Computed values

PET-OMat-S (machine-learned potential) predicts that cubic LaNi4Ag in #216 has a volume of the unit cell of 361.6 Å³ and a number of atoms in the cell of 24.